{"compound": "ferroelectric orthorhombic HfO2", "system": "Ti_{Hf}-Al_{Hf}", "method": "PBE0", "remark": "the host may rearrange around Al_Hf–Ti_Hf(+1)", "binding energy (positive if they attract) (Al_Hf(0) + Ti_Hf(+1) → Al_Hf–Ti_Hf(+1)) [eV]": 0.35}
{"compound": "VMnAs", "space_group": "P4/nmm", "system": "(001) surface, ending in Mn over As", "method": "r2SCAN", "moment within spheres of topmost atoms (Mn) [μB]": 3.93}
{"compound": "Cu5AgAl2", "space_group": "Pbam", "method": "r2SCAN", "electrons per atom (filled shells, Cu 3d)": 9.8, "band centre from the Fermi level (filled shells, Cu 3d) [eV]": -3.40, "electrons per atom (filled shells, Ag 4d)": 9.8, "band centre from the Fermi level (filled shells, Ag 4d) [eV]": -5.94, "electrons per atom (filled shells, Al 3p)": 2.7, "band centre from the Fermi level (filled shells, Al 3p) [eV]": -4.01}
{"compound": "ScZrN", "space_group": "P-6m2, #187", "system": "(11-20) biaxial strain, ε = +1.5%", "method": "HSE06", "lowest optical phonon at the zone centre (negative if imaginary) [cm⁻¹]": 45.75}
{"compound": "HfCoB3", "space_group": "Cmcm", "method": "r2SCAN", "mean Bader basin volume (Hf) [Å³]": 10.7, "mean Bader basin volume (Co) [Å³]": 10.1, "mean Bader basin volume (B) [Å³]": 8.2}
{"compound": "HgAl2Te4", "space_group": "I-4", "method": "HSE06 with spin–orbit coupling", "undoped Seebeck coefficient with scattering by density of states (900 K) [μV/K]": -607}
{"compound": "MgV2O5", "space_group": "Cmcm, #63", "method": "r²SCAN+U, at 300 K with vibrations", "volume at 300 K with vibrations by r2SCAN+U [Å³ per atom]": 12.75}
{"compound": "Sc2InC", "space_group": "P6_3/mmc, #194", "method": "r2SCAN", "shear modulus [GPa]": 61.4, "Young's modulus [GPa]": 150, "Poisson ratio": 0.22, "density [g/cm³]": 4.85, "hydrostatic bulk modulus [GPa]": 90.1, "universal anisotropy index": 0.29}